DFT results

formula & symmetry & theory & result \\
\hline
AsCaRu & P4/nmm & HSE06+D3(BJ) & unit cell volume (6 atoms) 111.8 Å³ \\
BiLaO$_{6}$Ti$_{2}$ & P4/mmm & SevenNet-l3i5 (machine-learned potential) & unit cell volume 124.0 Å³; number of atoms in the cell 10 \\
KO$_{22}$P$_{2}$W$_{6}$ & Pm & r²SCAN+U & unit cell volume (Z = 1) 428.7 Å³ \\
Ge3Si & P3m1 & Tersoff (force field) & unit cell volume 87.74 Å³; number of formula units Z 1 \\
AgAl$_{4}$Ge$_{3}$La$_{2}$ & P$\bar{4}$m2 & r²SCAN & unit cell volume 207.7 Å³; number of atoms in the cell 10; volume per atom 20.77 Å³ \\
Sr2TaO3N & Imm2 & r²SCAN & unit cell volume (Z = 2) 207.2 Å³ \\
NaSeCN & Pnma & PBE & unit cell volume 350.2 Å³; number of atoms in the cell 16 \\
Bi$_{2}$Sc$_{3}$Se & Fddd & r²SCAN & unit cell volume (Z = 16) 2381 Å³; volume per atom 24.80 Å³ \\